Compound & Symmetry & Theory & Result \\
\hline
Mg3RhZn & Pmmn & r2SCAN meta-GGA & elastic constant (C11) 121 GPa; elastic constant (C12) 37.1 GPa; elastic constant (C13) 59.9 GPa; elastic constant (C22) 84.8 GPa; elastic constant (C23) 48.7 GPa; elastic constant (C33) 115 GPa \\
LuO$_6$Y$_3$ & C2 & r2SCAN meta-GGA & elastic constant (C46) -0.6 GPa \\
Li$_3$O$_6$Rh$_2$Sc & C2/m & r2SCAN meta-GGA & elastic constant (C11) 196 GPa; elastic constant (C12) 88.8 GPa; elastic constant (C13) 90.1 GPa; elastic constant (C22) 302 GPa; elastic constant (C23) 54.6 GPa; elastic constant (C33) 190 GPa \\
stibiocolumbite (NbO$_4$Sb) & - & r2SCAN meta-GGA & elastic constant (C44) 34.6 GPa; elastic constant (C55) 48.6 GPa; elastic constant (C66) 30.8 GPa \\